* B4NbZr (P6/mmm, No. 191): r2SCAN magnetic moment 0.0 Bohr magnetons per atom
* Ce2Co12P7 (P-6): r2SCAN E_form -0.7 eV per atom
* AlN3Sr3 (P2_1/c, No. 14): r2SCAN electron m* (∥ b) 0.29 m_e, electron effective mass m_e* at 16° from c 0.31 m_e, electron mass in a direction 16° away from the perpendicular to the b–c plane 0.34 m_e
* CeHf3O8 (P1, No. 1): r2SCAN (remark: signs depend on the cell's orientation) piezoelectric tensor component e21 -1.39 C/m², piezoelectric tensor component e22 -1.45 C/m², piezoelectric tensor component e23 -1.41 C/m², piezoelectric tensor component e24 0.63 C/m², piezoelectric tensor component e25 0.54 C/m², piezoelectric tensor component e26 0.58 C/m²
* CrPt2Zn (I4/mmm): r2SCAN volume per atom 14 Å³/atom
* I41/a CaWO4(001) on Cmcm Ta3N5(110): r2SCAN+rVV10 work of separation (WoS) 1.17 J m-2, shortest interfacial contact distance 1.82 Å, interfacial dipole 0.212 eV
* As4BeMgSn2 (I-42m, No. 121): PET-OMat-S+D3(BJ) (machine-learned potential) E_form -0.2 eV per atom
* C8H8CuF6N4Sb (P-1): r2SCAN+rVV10 E_form -0.7 eV per atom
* Cl8H2HgPu (P-1, No. 2): r2SCAN+rVV10 hole effective density of states (Nv) at 300 K 3.6e+20 cm⁻³, energy separation to the next valence band of the same spin 0.00 eV, absolute VBM↑–VBM↓ separation 0.30 eV
* Cr3RhP4 (Pm): r2SCAN mean Bader atomic volume of chromium 9.7 Å^3, mean Bader atomic volume of rhodium 14.7 Å^3, mean Bader atomic volume of phosphorus 16.5 Å^3
* Cl2Cs2I2Mg (I4/mmm, No. 139), -1.5% [100] uniaxial strain: r2SCAN+D3(BJ)-ATM static k value 11
* B6Fe21Ti2 (Fm-3m, No. 225): r2SCAN + SOC spin magnetization μ₀M 1.83 T
* Ge2W (I4/mmm, No. 139), substitutional Mg impurity at the Ge site (Mg_Ge), 1 out of 18: HSE06 substitution energy 0.3 eV
* Ni4W (I4/m, No. 87), same cell size and shape as MnNi4: HSE06 calculated energy gap 0.0 eV
* L21 GaNi2V: r2SCAN n(Ga 4p) per atom summed over filled states 2.8, mean energy of the filled gallium 4p states measured from the Fermi level -4.02 eV
* YPtIn (P-62m): r2SCAN n(In 5p) per atom summed over filled states 2.2, mean energy of the filled indium 5p states measured from the Fermi level -2.72 eV
* Cd(0001)/Ta-terminated tungsten carbide-type TaN(0001): r2SCAN+rVV10 interfacial cleavage energy 2.95 J m-2, interfacial work of adhesion (bounded above by 2γ of the metal) 0.92 J m-2, θ_c 0 °, separation between the metal and substrate slabs 2.49 Å
* GeIr4TiZn2 (P4/mmm, No. 123): r2SCAN volume per atom 14 Å³/atom
* Pt2Se4Te2V (C2/m, No. 12): rVV10 (remark: without LO-TO splitting) maximum zone-center phonon frequency (no LO-TO splitting) 224 cm⁻¹
* zinc-blende SiGe (F-43m), P on Si's site next to interstitial H, an ordered alloy: HSE06 (remark: P_Si–H_i(+2) can rearrange into a lower defect) net spin magnetic moment m_s at defect charge +2 0 Bohr magnetons
* La8SiTe4S3 (R-3m): r2SCAN+rVV10 400–700 nm absorption cross section per volume of a sphere in water in the small-particle limit 16 μm²/μm³, 700–1350 nm absorption cross section per volume of a sphere in water in the small-particle limit 17 μm²/μm³
* orthorhombic AlB14Mg: r2SCAN shear elastic modulus 200 GPa, E-modulus 454 GPa, transverse contraction ratio 0.14, density 2.73 g/cc, bulk modulus 207 GPa, elastic anisotropy index Aᵁ 0.14 [expt.: shear modulus 160 GPa (ultrasonic), Young's modulus 375 GPa (ultrasonic), Poisson's ratio 0.17 (ultrasonic), density 2.64 g/cm³ (orthorhombic, polycrystal, water displacement), bulk modulus 190 GPa (ultrasonic)]
* ClCuO (Pna2_1, No. 33): rVV10 E_form -0.5 eV per atom
* Mg2Mo3O8 (P6_3mc, No. 186), substitutional Cr impurity at the Mg site (Cr_Mg), 2b site (1/3, 2/3, 0): r2SCAN with HSE06 band edges (remark: further charges may be stable) E_ZPL (electron capture, initial charge +2) 1.14 eV, Franck–Condon shift for electron capture at charge +2 0.44 eV, ⟨ħω⟩ (e⁻ capture, initial q = +2) 56 meV, lower limit on the Huang–Rhys factor for electron capture by a center of charge +2 7.8, classical CC-diagram barrier to nonradiative electron trapping by a defect of charge +2 0.29 eV, PL band maximum ħω_max for radiative capture of a CBM electron in charge state +2 0.71 eV